compound & symmetry & case & theory & remark & result \\
\hline
strontium gallium oxide (Sr3GaO) & Pm-3m, no. 221 & - & r²SCAN+rVV10 & metallic, and in good metals electrons carry most of the heat & B/G ratio 1.48; compressional wave velocity 4.44 km/s; shear wave velocity 2.65 km/s; mean sound velocity vm 2.93 km/s; Debye temperature TD 292 K; glass limit of κ_lat 0.61 W/(m·K) \\
intermetallic Sr3Ag3Au8 & Immm, no. 71 & - & r²SCAN & - & interband imaginary permittivity ε″ at 3 eV 6.8; interband imaginary permittivity ε″ at 5 eV 4.5 \\
yttrium silver scandium oxide (YAg2ScO4) & P-3m1, no. 164 & at T = 300 K & r²SCAN & - & phonon frequency at which cumulative κ_lat reaches 50% of the total 79 cm⁻¹; phonon frequency at which cumulative κ_lat reaches 90% of the total 229 cm⁻¹ \\
lithium barium antimonide (Li4BaSb2) & R-3m, no. 166 & - & GGA-PBEsol & - & θD from elastic constants 280.0 K \\